| compound | space group | theory | atomic volume [Å³ per atom] |
|---|---|---|---|
| BiGeTe₃ | P3̄1m, no. 162 | r2SCAN | 35.9 |
| Sr₃Y₂Ag₂O₅Se₂ | I4/mmm, no. 139 | r2SCAN | 18.9 |